DFT-r2SCAN predicts that cubic lanthanum aluminate(210) surface (top layer half a layer of LaO, then AlO$_{2}$) has a calculated gap at face of 4.02 eV.

r2SCAN+rVV10 gives Cl1 O3 Pb1 V1(101) surface [#62] (top layer Cl, then Pb, Cl, O and Pb) a calculated gap at face of 1.84 eV.

r2SCAN+rVV10 gives Cl7 Cu2 Rb3(001) surface [#68] (top layer 2 Cl, then Rb$_{3}$Cu$_{2}$Cl$_{3}$) a calculated gap at face of 0.63 eV.

DFT-r2SCAN gives silver fluoride(0001) surface [#194] (top layer half a layer of F, then Ag) a calculated gap at face of 0.07 eV.